Computed values

formula  symmetry  method  result
GdPaMn4Si4  P4/mmm  r2SCAN meta-GGA  unscreened intraband plasma energy 2.19 eV; lowest plasmon frequency 16.95 eV; solar energy absorption of an opaque layer 50 %; T_vis of a 10 nm film 24 %; average interband ε₂ between 800 and 2500 nm 28
Pd5B2  C2/c, #15  r2SCAN meta-GGA  unscreened intraband plasma energy 4.26 eV; smallest principal Drude plasma energy ħω_p 3.90 eV; localized surface plasmon resonance quality factor −ε1/ε2 at 633 nm 0.28; solar energy absorption of an opaque layer 38 %; T_vis of a 10 nm film 25 %; energy width ΔE of the hyperbolic window 0.00 eV